Calculated properties

| Crystal | Space group | System | Method | Lattice thermal conductivity in 100 nm grains [W/(m K)] | Isochoric heat capacity [MJ/(m³ K)] |
|---|---|---|---|---|---|
| MgFeP4O12 | C2/c, no. 15 | at 600 K | r2SCAN+U | 1.4 | 2.92 |